DFT results

Measurements on CaS (B1, Fm-3m) at ambient pressure find a standard entropy of 56.5 J/(mol K) (298 K). Measurements on CaS (Fm-3m) at ambient pressure find a heat capacity of 47.4 J/(mol K) (single crystal, 298 K). Measurements on CaS (rock salt, Fm-3m) at ambient pressure find a linear thermal expansion coefficient of 17 10⁻⁶/K (298 K). PBEsol gives oldhamite (CaS) (at 4 GPa) a mean linear thermal expansion coefficient at 300 K of 10.24 10⁻⁶/K, a mean Grüneisen parameter at 300 K of 1.344, a heat capacity at constant pressure at 300 K of 45.86 J/(mol K) and an entropy at 298.15 K of 52.22 J/(mol K).
a learned potential, quasi-harmonic to first order, at constant pressure, on a structure that the potential relaxed and DFT didn't predicts that CdNa2O2 [Pna21, #33] has a heat capacity at constant pressure at 300 K by a learned potential of 112.5 J/(mol K).
In experiments on F2Mg (P42/mnm), the linear thermal expansion coefficient is 11.1 10⁻⁶/K (polycrystal, 293 K), the linear thermal expansion coefficient is 8.9 10⁻⁶/K (in the basal plane), the linear thermal expansion coefficient is 14 10⁻⁶/K (tetragonal, along c), the Grüneisen parameter is 1.22 and the heat capacity is 60.3 J/(mol K) (single crystal, at 273 or 293 K). PBEsol predicts that rutile F2Mg has a lowest optical phonon at the zone centre (negative if imaginary) of 84.21 cm⁻¹, a mean linear thermal expansion coefficient at 300 K of 9.836 10⁻⁶/K, a thermal expansion coefficient across the c axis at 300 K of 8.084 10⁻⁶/K, a thermal expansion coefficient along the c axis at 300 K of 13.34 10⁻⁶/K, a mean Grüneisen parameter at 300 K of 0.936 and a heat capacity at constant pressure at 300 K of 61.56 J/(mol K).
PBEsol predicts that CdPb2S3 [P-3m1, #164] has an entropy at 298.15 K of 255.00 J/(mol K).